Simulation summary

Formula, Theory, Result
YMg(100)/BaTe₃(001), r2SCAN+rVV10, minimum interfacial distance 2.97 Å; interfacial dipole -2.02 eV
"ZrSi₂(010)/SiO₂(101) (P4₃2₁2), lattice match 3", r2SCAN+rVV10, minimum interfacial distance 2.01 Å; interfacial dipole -1.38 eV
PtTe(0001)/PtS(101), r2SCAN+rVV10, minimum interfacial distance 2.59 Å; interfacial dipole -0.48 eV
Au(111)/Sr₃GaN₃(0001), r2SCAN+rVV10, minimum interfacial distance 2.39 Å; interfacial dipole 2.63 eV
"ZrB₁₂(100)/Na₂S₅(011), lattice match 3", r2SCAN+rVV10, minimum interfacial distance 1.89 Å; interfacial dipole 0.327 eV
tetragonal MoO₂(101)/rhombohedral GeTe(112̄0), r2SCAN+rVV10, minimum interfacial distance 1.93 Å
cubic ZnS(100)/SrBi₂Ta₂O₉(100), r2SCAN+rVV10, minimum interfacial distance 1.97 Å; interfacial dipole 0.82 eV
Fm-3m Co(110) on F-43m GaSb(110), r2SCAN+rVV10, minimum interfacial distance 2.46 Å; interfacial dipole 0.09 eV
α-W(110)/BP(110), r2SCAN+rVV10, minimum interfacial distance 2.22 Å; interfacial dipole -0.0893 eV
Ti(0001)/Si₂N₂O(110), r2SCAN+rVV10, minimum interfacial distance 1.99 Å; interfacial dipole 0.46 eV
LaZn₅(101̄0)/CaSe(100), r2SCAN+rVV10, minimum interfacial distance 2.47 Å; interfacial dipole 1.11 eV
MnAl(001)/CoAl₂O₄(100), r2SCAN+rVV10, minimum interfacial distance 1.78 Å; interfacial dipole -0.735 eV
"R32 Ga7Te10(01-12) on P3121 AlAsO4(10-12), fit 2", r2SCAN+rVV10, minimum interfacial distance 1.78 Å
Hf₅Te₄(100)/tetragonal PbTiO₃(100), r2SCAN+rVV10, minimum interfacial distance 1.93 Å; interfacial dipole -0.17 eV
I4/m Hf5Te4(110) on I4/m CsAgO(110), r2SCAN+rVV10, minimum interfacial distance 1.89 Å; interfacial dipole 1.98 eV
Ta₄N₅(100)/As₂Te₃(001), r2SCAN+rVV10, minimum interfacial distance 2.61 Å; interfacial dipole -0.61 eV
ZnGa₂O₄(111)/trigonal GeO₂(101̄0), r2SCAN+rVV10, minimum interfacial distance 1.84 Å; interfacial dipole -2.77 eV
Nb₄O₅(100)/ZnSe(110), r2SCAN+rVV10, minimum interfacial distance 1.94 Å; interfacial dipole -0.808 eV
Fm-3m Rh(100) on Fm-3m SrSe(100), r2SCAN+rVV10, minimum interfacial distance 2.63 Å; interfacial dipole 2.32 eV
TiGe₂(010)/HfS₂(0001), r2SCAN+rVV10, minimum interfacial distance 2.78 Å; interfacial dipole -0.54 eV
TiAl(101)/BiAlO₃(112̄0), r2SCAN+rVV10, minimum interfacial distance 1.81 Å
Hf₃Si₂(111)/AlN(101̄0), r2SCAN+rVV10, minimum interfacial distance 2.16 Å; interfacial dipole 0.590 eV
"SiO₂(001) (P4₃2₁2)/cubic BN(100), lattice match 2", r2SCAN+rVV10, minimum interfacial distance 1.45 Å
CaO(100)/SrBi₂Ta₂O₉(100), r2SCAN+rVV10, minimum interfacial distance 2.17 Å; interfacial dipole -3.26 eV
SrPd₂(100)/tetragonal HfO₂(001), r2SCAN+rVV10, minimum interfacial distance 2.27 Å; interfacial dipole -0.65 eV
FeAl₆(001)/GeSb₂Te₄(0001), r2SCAN+rVV10, minimum interfacial distance 2.62 Å; interfacial dipole -0.34 eV
"Nd(0001)/CaZnF₄(101), lattice match 2", r2SCAN+rVV10, minimum interfacial distance 2.32 Å; interfacial dipole 0.180 eV
PdF₄(010)/Si₃Ge(210) [diamond structure (310)], r2SCAN+rVV10, minimum interfacial distance 1.58 Å
Ag(111)/Ca₂Sn(001), r2SCAN+rVV10, minimum interfacial distance 2.76 Å; interfacial dipole 1.65 eV
BaPdS₂(110)/cubic C(110), r2SCAN+rVV10, minimum interfacial distance 3.02 Å
Nb(110)/LiNbO₃(112̄0), r2SCAN+rVV10, minimum interfacial distance 2.07 Å; interfacial dipole 0.423 eV
LiBr(100)/SrBi₂Ta₂O₉(100), r2SCAN+rVV10, minimum interfacial distance 1.93 Å